Calculated properties

Calculations on SrAu2Ga5 [C2/m] with r2SCAN meta-GGA yield a cell volume V (Z = 2) of 321.1 Å³.
Calculations on AlLi4N4Ta [P2/m, monoclinic] with HSE06 hybrid DFT yield a volume of the unit cell of 87.90 Å³, a number of formula units Z of 1 and a volume per atom of 8.790 Å³.
With MS2, we obtain for trogtalite (CoSe2) a conventional cell volume (12 atoms) of 199.9 Å³.
Calculations on Nb2O5 [Pmm2, orthorhombic] with MACE-MPA-0 (machine-learned potential) yield a unit-cell volume (Z = 2) of 183.9 Å³ and a volume per atom of 13.13 Å³.
With DFT (PBEsol), we obtain for Al2BaCaZn2 [P-3m1, trigonal] a volume of the conventional unit cell of 146.1 Å³ and a number of formula units Z of 1.
With DFT-LDA, we obtain for Bi2Sb2SeTe5 [P2/m, monoclinic] a conventional cell volume of 306.2 Å³ and a number of formula units Z of 1.
With DFT (PBE), we obtain for NiSO4 [Cmcm] a volume of the conventional unit cell (Z = 4) of 266.9 Å³.
With r2SCAN meta-GGA, we obtain for HfTiCN [R3m] a unit cell volume (hexagonal axes, Z = 3) of 131.6 Å³ and a volume per atom of 10.97 Å³.
With DFT (PBEsol), we obtain for BiCuMnSe3 [P21/m, monoclinic] (remark: not the ground state) a unit-cell volume (12 atoms) of 254.4 Å³.
Calculations on MoSe8Ti4 [C2/m, monoclinic] with DFT (PBEsol) yield a unit cell volume of 513.3 Å³ and a number of atoms in the cell of 26.
Calculations on Hf2TaAu [P4/mmm] with r2SCAN meta-GGA yield a unit cell volume of 78.57 Å³ and a number of atoms in the cell of 4.
Calculations on BaYCu2Ge2 [P-3m1] with r2SCAN meta-GGA yield a unit cell volume (6 atoms) of 133.0 Å³.